First-principles data

Task: estimate the r²SCAN result for Sc2Hf3Zr2 (space group C2/m).
Answer: bulk modulus 88 GPa

Q: What does r²SCAN give for trigonal LaGaSi (lanthanum gallium silicide) (space group P3m1)?
A: The mean Bader charge (La) is 1.39 e, the mean Bader charge (Ga) is -0.50 e and the mean Bader charge (Si) is -0.88 e.

Q: What does MACE-MPA-0+D3(BJ) (machine-learned potential) give for K2HgSiSe4 (space group I-42m)?
A: The bulk modulus is 26 GPa.

Q: What does r²SCAN give for SrAu10Zn2 (space group Fmmm)?
A: The resistivity times mean free path along worst axis is 18.5 ×10⁻¹⁶ Ω m².

Task: estimate the r²SCAN+rVV10 result for monoclinic C8H8Ag2N6O7S (space group Cc).
Answer: electrons per atom (filled shells, Ag 4d) 9.8, band centre from the valence band top (filled shells, Ag 4d) -1.65 eV, electrons per atom (filled shells, C 2p) 2.4, band centre from the valence band top (filled shells, C 2p) -5.79 eV, electrons per atom (filled shells, O 2p) 4.6 and band centre from the valence band top (filled shells, O 2p) -3.85 eV

Q: What does HSE06 give for a neutral missing O atom (site 5 of 5) in monoclinic Ba2OsHO6 (space group Cm) (30-site supercell) (remark: not the ground state)?
A: The calculated gap between filled and empty levels is 0.388 eV, the net spin moment of the cell is 5 μB and the largest spin moment on one atom is 0.962 μB.

Task: estimate the r²SCAN+rVV10 result for trigonal CuAs2Se (space group P3m1).
Answer: interband ε2 (3 eV) 9.6 and interband ε2 (5 eV) 10

Task: estimate the r²SCAN result for Cu3AsSe2S2 (space group C2).
Answer: formation energy -0.24 eV/atom

Q: What does r²SCAN with hybrid band edges give for a-Mg0.6Y0.4O1.2 on top of GaN (remark: a learned potential made the glass)?
A: The hole barrier is 1.62 eV.

Q: What does AM05 give for HfNi2Al5 (space group I4/mmm) (-4.5% biaxial strain in the (001) plane)?
A: The volume is 13.4 Å³/atom.

Task: estimate the r²SCAN result for monoclinic Cu2Si2AsP3 (space group C2).
Answer: states at the Fermi level per eV per atom of its element (Cu 3d) 0.42, states at the Fermi level per eV per atom of its element (Si 3p) 0.12, states at the Fermi level per eV per atom of its element (As 4s) 0.040, states at the Fermi level per eV per atom of its element (As 4p) 0.81 and states at the Fermi level per eV per atom of its element (P 3p) 0.62

Task: estimate the r²SCAN result for monoclinic CrV2Te4 (chromium vanadium telluride) (space group C2/m).
Answer: mean Bader basin volume (Cr) 13.0 Å³, mean Bader basin volume (V) 12.3 Å³ and mean Bader basin volume (Te) 33.7 Å³

Task: estimate the r²SCAN result for tetragonal HfNi4P2 (hafnium nickel phosphide) (space group P42/mnm).
Answer: thermal pressure at 300 K (a) 6.6 MPa/K, thermal pressure at 300 K (b) 6.6 MPa/K and thermal pressure at 300 K (c) 7.0 MPa/K

Task: estimate the r²SCAN+rVV10 result for hexagonal TiSeS (space group P63mc).
Answer: calculated band gap 0.00 eV

Q: What does r²SCAN give for monoclinic Mg2ZnO3 (magnesium zinc oxide) (space group Cc) (at a temperature of 300 K)?
A: The frequency below which heat is carried in 100 nm grains (50%) is 106 cm-1 and the frequency below which heat is carried in 100 nm grains (90%) is 277 cm-1.

Task: estimate the r²SCAN+rVV10 with HSE06 band edges result for the monoclinic YTaO4(010)/trigonal La2O3(0001) heterojunction.
Answer: valence offset (film less substrate) -1.62 eV and conduction offset (film less substrate) -1.26 eV